Calculated properties

Compound & Space group & System & Functional & Result & experiment \\
\hline
orthorhombic TiCuZnIn & Pmmm, #47 & - & DFT-r2SCAN & V$_{zz}$ at the In nucleus 14.3 ×10²¹ V/m²; EFG asymmetry (In) 0.12; magnitude of the In quadrupole coupling constant 267 MHz; highest NQR transition frequency for In 44.4 MHz & - \\
rhombohedral Pt$_6$ZnGa$_8$ & R$\bar{3}$, #148 & - & DFT-r2SCAN & V$_{zz}$ at the Zn nucleus 7.55 ×10²¹ V/m²; EFG asymmetry (Zn) 0.00; magnitude of the Zn quadrupole coupling constant 22.3 MHz; highest NQR transition frequency for Zn 6.68 MHz & - \\
cubic GaUF$_6$ & Fm$\bar{3}$m, #225 & - & r²SCAN+U & theoretical smallest direct band-gap energy E$_g$,dir 2.83 eV; theoretical band gap including spin-orbit coupling 2.59 eV & - \\
monoclinic Cs$_2$Co$_3$(N$_3$)$_8$ & P2$_1$/c, #14 & - & DFT-r2SCAN & Néel transition temperature 65 K; mean-field transition temperature T$_{MF}$ 153 K; Curie–Weiss temperature 56 K; width of the magnon spectrum 41 meV; spin-wave velocity along the fastest direction 5.7 km s⁻¹ & - \\
rhombohedral Ni$_2$FeTi$_3$(PO$_4$)$_6$ & R3, #146 & - & r²SCAN+U & m$_e$* (DOS) 14 mₑ; effective density of states in the conduction band at 300 K 1.4e+21 cm^-3; energy offset of the next same-spin conduction band 0.09 eV; energy of the opposite-spin conduction band minimum above the CBM 0.01 eV; m$_h$* (DOS) 15 mₑ; N$_v$ at 300 K 1.5e+21 cm^-3 & - \\
triclinic H$_{14}$NaO$_{24}$P$_8$Sc$_3$ & P$\bar{1}$ & - & DFT-r2SCAN & E$_{form}$ -1.97 eV/atom & - \\
SeO2 & P63/m & - & r²SCAN+rVV10 & E$_{form}$ -0.71 eV/atom & SeO2 (P42/mbc): formation enthalpy -225.67 kJ/mol (298 K) \\
trigonal Ca$_2$MgO$_3$ & P$\bar{3}$m1, #164 & N at the O position (N$_{\mathrm{O}}$), site 2d at 1/3 2/3 0.85 & r²SCAN with HSE06 band edges & number of unpaired electrons in the +2 charge state 1; number of unpaired electrons in the +1 charge state 2; number of unpaired electrons in the 0 charge state 1; number of unpaired electrons in the -1 charge state 0.00 & - \\